intermetallic Ca2PtGa3 (P63/mmc, no. 194)
functional: DFT (r2SCAN)
field gradient Vzz (Ca): 1.55 ×10²¹ V/m²
field gradient's asymmetry (Ca): 0.00
quadrupole coupling size (Ca): 1.53 MHz
highest NQR line (Ca): 0.328 MHz
field gradient Vzz (Ga): -5.81 ×10²¹ V/m²
field gradient's asymmetry (Ga): 0.36

cubic perovskite thallium manganese chloride (Pm-3m, no. 221)
functional: DFT (r2SCAN)
volume: 25.0 Å³/atom

LaAsS (Pnma)
functional: r2SCAN + spin-orbit coupling
remark: The undoped crystal's own electrons and holes change the coefficient by 10 μV/K or more up to 10¹⁸ per cm³ at 300 K, up to 10¹⁹ at 600 K and up to 10²⁰ at 900 K, and the second set's often at heavier doping and lower temperature too. Those values, of which some even have their sign reversed, hang on the gap, and on giving electrons and holes the same relaxation time. r2SCAN usually makes a gap too narrow. HSE06 gives these bands a gap of 0.10 eV
undoped Seebeck coefficient with scattering by density of states (300 K): -21 μV/K
undoped Seebeck coefficient with scattering by density of states (600 K): -30 μV/K
undoped Seebeck coefficient with scattering by density of states (900 K): -33 μV/K

RbAg2Sc3Te6 (rubidium silver scandium telluride) (C2/m, no. 12)
functional: r2SCAN+rVV10
volume: 30.8 Å³/atom

intermetallic LuAuAg (I4mm, no. 107)
functional: hybrid DFT (HSE06)
formation energy: -0.64 eV/atom

Bi4As2Se3 (P-3m1)
functional: r2SCAN+rVV10
elastic constant (C11): 104 GPa
elastic constant (C12): 26.3 GPa
elastic constant (C13): 25.1 GPa
elastic constant (C33): 48.7 GPa
elastic constant (C44): 28.5 GPa
elastic constant (C14): -13.9 GPa

film of cubic SrPd2 (110) on cubic Sc3InN (110)
functional: r2SCAN+rVV10
work of separation: 2.59 J/m²
shortest distance across: 2.61 Å
contact potential: 0.98 eV

intermetallic Y2Ag15Zn2 (R-3m, no. 166)
functional: DFT (r2SCAN)
plasma frequency: 4.52 eV
rms Fermi velocity: 5.64 ×10⁵ m/s
resistivity times mean free path: 14.8 ×10⁻¹⁶ Ω m²
lowest plasma frequency: 4.40 eV
highest plasma frequency: 4.77 eV
resistivity times mean free path along best axis: 13.7 ×10⁻¹⁶ Ω m²

Ce1 F1 Te1 (P63/mmc, no. 194)
functional: SevenNet-l3i5 (machine-learned potential)
bulk modulus: 51 GPa

Cu4NiSe4 (copper nickel selenide) (I-42m, no. 121)
functional: DFT (r2SCAN)
volume: 18.7 Å³/atom

YRhS (yttrium rhodium sulfide) (F-43m, no. 216)
functional: rSCAN
volume: 19.4 Å³/atom

Mg5Pt6Ga (Immm)
functional: DFT (r2SCAN)
bulk modulus: 148 GPa

LaCuH4 (lanthanum copper hydride) (P21/m, no. 11)
functional: DFT (r2SCAN)
states at the Fermi level per eV per atom of its element (La 5d): 0.10
states at the Fermi level per eV per atom of its element (La 4f): 0.064
states at the Fermi level per eV per atom of its element (Cu 3d): 0.030
states at the Fermi level per eV per atom of its element (H 1s): 0.010

YIrSi2 (yttrium iridium silicide) (Immm, no. 71)
functional: DFT (r2SCAN)
wavelength (dip in reflectance): 460 nm
reflectance (dip in reflectance): 37 %

intermetallic Hf3Ag2 (I4/mmm, no. 139)
functional: DFT (r2SCAN)
remark: metallic, and in good metals electrons carry most of the heat
bulk over shear modulus: 2.40
longitudinal sound speed: 3.85 km/s
transverse sound speed: 1.99 km/s
mean sound speed: 2.23 km/s
Debye temperature: 245 K
minimum lattice thermal conductivity: 0.59 W/(m K)

CsLiPbCl4 (cesium lithium lead chloride) (P21/m, no. 11)
functional: r2SCAN+rVV10
volume: 28.2 Å³/atom

amorphous Sb5Se95
functional: r2SCAN+rVV10
remark: a learned potential made the glass
mean Born charge (Sb): 2.67 e
mean Born charge (Se): -0.14 e

intermetallic Pd4AgAu3Zn2 (Amm2, no. 38)
functional: DFT-PBEsol
density of states within about 0.4 eV of the Fermi level: 0.281 states/eV per atom
highest zone-centre vibration of the computed cell: 227.3 cm⁻¹
energy of mixing from Pd2Au2Zn and Pd2Ag2Zn in the I4/mmm structure: -10.46 meV/atom

Mg6TiO8 (magnesium titanium oxide) (Fm-3m, no. 225), positive charge carriers (holes)
functional: HSE06 + spin-orbit coupling
Seebeck coefficient at 600 K (doping 1e+18 per cm³): 849 μV/K
Seebeck coefficient at 600 K (doping 1e+19 per cm³): 651 μV/K
Seebeck coefficient at 600 K (doping 1e+20 per cm³): 452 μV/K
Seebeck coefficient at 600 K (doping 1e+21 per cm³): 254 μV/K

TlIn2I3 (thallium indium iodide) (P21/m, no. 11)
functional: r2SCAN+rVV10
magnetic moment: 0.00 μB/atom

ordered Ca4As2.5P0.5 (I-4, no. 82)
functional: r2SCAN+rVV10
plasma frequency: 1.95 eV
rms Fermi velocity: 2.12 ×10⁵ m/s
resistivity times mean free path: 31.5 ×10⁻¹⁶ Ω m²
lowest plasma frequency: 1.92 eV
highest plasma frequency: 1.96 eV
resistivity times mean free path along best axis: 30.8 ×10⁻¹⁶ Ω m²

GdO2 (gadolinium oxide) (C2/m, no. 12)
functional: DFT (r2SCAN)
Neel temperature: 4.1 K
mean field temperature: 8.4 K
Curie Weiss temperature: -16 K
magnon bandwidth: 0.70 meV
fastest magnon speed: 0.34 km/s
slowest magnon speed: 0.08 km/s

MgCr6Ge6 (magnesium chromium germanide) (Amm2, no. 38)
functional: DFT (r2SCAN)
log moment slope with log volume: 1.44
hydrostatic bulk modulus: 86.4 GPa

2H-tungsten disulphide (P63/mmc, no. 194), Re_W–V_W center
functional: DFT (r2SCAN)
transition level above valence band (0/-1): -0.01 eV
transition level above valence band (-1/-2): 0.72 eV

Er2HfS5 (Pnma), Er vacancy
functional: r2SCAN with HSE06 band edges
remark: 4f levels left out
transition level above valence band (+1/-1): 0.71 eV
transition level below conduction band (+1/-1): 1.37 eV
transition level above valence band (-1/-3): 0.83 eV
transition level below conduction band (-1/-3): 1.24 eV

LaRhTeO6 (P-31c), electrons
functional: r2SCAN + spin-orbit coupling
highest power factor over relaxation time (300 K): 17 ×10¹⁰ W/(m K² s)
highest power factor over relaxation time (600 K): 23 ×10¹⁰ W/(m K² s)
highest power factor over relaxation time (900 K): 23 ×10¹⁰ W/(m K² s)

intermetallic SrEuTl2 (P4/mmm, no. 123)
functional: DFT (r2SCAN)
states at the Fermi level per eV per atom of its element (Sr 4d): 0.34
states at the Fermi level per eV per atom of its element (Eu 5d): 0.41
states at the Fermi level per eV per atom of its element (Eu 4f): 0.44
states at the Fermi level per eV per atom of its element (Tl 6s): 0.046
states at the Fermi level per eV per atom of its element (Tl 6p): 0.51

F2 H6 N2 Pb1 (C2/m, no. 12)
functional: r2SCAN+rVV10
mean Bader charge (Pb): 1.50 e
mean Bader charge (N): -1.21 e
mean Bader charge (H): 0.42 e
mean Bader charge (F): -0.81 e

half-Heusler copper manganese antimonide
functional: DFT (r2SCAN)
absorption of a small sphere in water (400 to 700 nm): 9.7 μm²/μm³
absorption of a small sphere in water (700 to 1350 nm): 3.1 μm²/μm³

Ca2Ir3Si (R-3m)
functional: SG4
volume: 17.0 Å³/atom

O4 Si1 V2 (Pnma, no. 62)
functional: r2SCAN+U
remark: the magnetic order is undecided
largest atomic moment: 2.27 μB
magnetisation: 0.00 T
lead of parallel spins over the best other order: -67 meV per magnetic atom

C18H26N2O20Yb2 (P-1)
functional: r2SCAN+rVV10
nearest neighbours (H–O): 0.98 Å
nearest neighbours (H–C): 1.08 Å
nearest neighbours (C–O): 1.25 Å
nearest neighbours (N–C): 1.33 Å
nearest neighbours (C–C): 1.39 Å
nearest neighbours (Yb–O): 2.21 Å